{"compound": "Sc4IrAl", "space_group": "F-43m", "method": "DFT (r2SCAN)", "states at the Fermi level per eV per atom of its element (Sc 3d)": 0.63, "states at the Fermi level per eV per atom of its element (Ir 5d)": 0.094, "states at the Fermi level per eV per atom of its element (Al 3p)": 0.19}
{"compound": "Ca2AgAl7", "space_group": "P-4m2", "method": "DFT (r2SCAN)", "states at the Fermi level per eV per atom of its element (Ca 3d)": 0.24, "states at the Fermi level per eV per atom of its element (Ag 4d)": 0.051, "states at the Fermi level per eV per atom of its element (Al 3p)": 0.19}
{"compound": "TaPd5Zn", "space_group": "P4/mmm", "method": "DFT (r2SCAN)", "states at the Fermi level per eV per atom of its element (Ta 5d)": 0.38, "states at the Fermi level per eV per atom of its element (Pd 4d)": 0.071, "states at the Fermi level per eV per atom of its element (Zn 3d)": 0.005}
{"compound": "Ca4ScPd5", "space_group": "P4/mmm", "method": "DFT (r2SCAN)", "states at the Fermi level per eV per atom of its element (Ca 3d)": 0.28, "states at the Fermi level per eV per atom of its element (Sc 3d)": 0.77, "states at the Fermi level per eV per atom of its element (Pd 4d)": 0.15}